{"formula": "Sc4NCl5", "sg": "C2/m", "xc": "r2SCAN", "density of states at the Fermi energy [per eV per atom]": 0.14}
{"formula": "NiInAtO6", "sg": "P42nm", "xc": "HSE06", "calculated band gap Eg [eV]": 0.81}
{"formula": "Zr2TiSnO8", "sg": "P2", "xc": "the study of doping limits (r2SCAN, against HSE06's band edges)", "n-type doping limit below the conduction band minimum [eV]": 0.32}
{"formula": "InO", "sg": "I4/mmm", "case": "holes", "xc": "r2SCAN + SOC", "Seebeck coefficient at 900 K and a carrier concentration of 1e+18 cm⁻³ [μV K⁻¹]": 648, "Seebeck coefficient at 900 K and a carrier concentration of 1e+19 cm⁻³ [μV K⁻¹]": 460, "Seebeck coefficient at 900 K and a carrier concentration of 1e+20 cm⁻³ [μV K⁻¹]": 265, "Seebeck coefficient at 900 K and a carrier concentration of 1e+21 cm⁻³ [μV K⁻¹]": 97}
{"formula": "ZrS2", "sg": "P63mc", "xc": "MACE-MPA-0+D3(BJ) (machine-learned potential)", "minimum optical phonon frequency ω_min at the Γ point (imaginary modes negative) [1/cm]": 17.42}
{"formula": "Mg3HfRh4", "sg": "P4/mmm", "case": "(101) slab, top layer 2 Rh, then MgHf and, on the other side, top layer 2 Mg, then 2 Rh", "xc": "r2SCAN", "average surface energy [J/m2]": 2.15, "mean surface stress (fxx + fyy)/2 (tension positive) [N/m]": 1.6}
{"formula": "ErYO2Se", "sg": "P3m1", "xc": "r2SCAN", "splitting of the top two valence bands [eV]": 0.00}
{"formula": "Y3BS2", "sg": "Fddd", "xc": "HSE06", "calculated band gap Eg [eV]": 0.00}
{"formula": "O1-NiO2", "xc": "r2SCAN", "calculated lowest direct bandgap [eV]": 1.463}
{"formula": "TiAgAu4", "sg": "Pmmm", "xc": "r2SCAN", "main component Vzz of the EFG tensor at Ti [×10²¹ V/m²]": -1.22, "Ti quadrupolar coupling magnitude [MHz]": 7.28, "highest nuclear quadrupole resonance frequency of titanium [MHz]": 1.56, "main component Vzz of the EFG tensor at Ag [×10²¹ V/m²]": 1.50}
{"formula": "CaLaBr4", "sg": "C2/c", "xc": "r2SCAN+rVV10", "average Bader charge of Ca [e]": 1.59, "average Bader charge of La [e]": 1.47, "average Bader charge of Br [e]": -0.77}
{"formula": "Er2OS2", "sg": "P21/c", "case": "at 300 kelvin", "xc": "r2SCAN", "a-axis lattice thermal conductivity [W/m-K]": 3.4, "lattice thermal conductivity along [010] [W/m-K]": 4.3, "lattice thermal conductivity κl in the c direction [W/m-K]": 3.7}
{"formula": "Ba2SnS4", "sg": "Ama2", "xc": "r2SCAN + SOC", "split-off energy Δso [eV]": 0.11, "spin splitting ΔEVB [meV]": 0.00, "VB spin-splitting coefficient α [eV Å]": 0.12, "spin splitting of the conduction band [meV]": 0.00}
{"formula": "Cu2NiIrO6", "sg": "P1", "xc": "r2SCAN+U", "magnetization M [μ_B/atom]": 0.00}
{"formula": "Rb31BaAcTi7O32", "sg": "P1", "case": "(010) slab", "xc": "r2SCAN", "γ_surf [J/m2]": 0.44}
{"formula": "Fe2Ir", "sg": "Cmcm", "xc": "r2SCAN", "volume per atom [Å³ per atom]": 13.0}